Simulation summary

formula, space group, theory, energy separation ΔE to the next valence band [eV]
N2S4O2, "P-1, #2", r2SCAN+rVV10, 0.04
YOsH5, Cmcm, r2SCAN meta-GGA, 0.04
DyPtF7, "P21/c, #14", r2SCAN meta-GGA, 0.00
Ba3ZnON2, "P4/mmm, #123", r2SCAN meta-GGA, 0.00
C12H9BrN2, "P-1, #2", r2SCAN+rVV10, 0.00
C12H23PSe, "P-1, #2", r2SCAN+rVV10, 0.03
SrMg2MoN4, "Pmn21, #31", r2SCAN meta-GGA, 0.00
C18H14Te, C2/c, r2SCAN+rVV10, 0.11
K7Ag3O8, "P1, #1", r2SCAN meta-GGA, 0.03
SrLu2O4, Cmcm, r2SCAN meta-GGA, 0.10
Rb3Na2NpO6, C2/m, r2SCAN meta-GGA, 0.00
Cs3Ir2H9, P63/mmc, r2SCAN meta-GGA, 0.00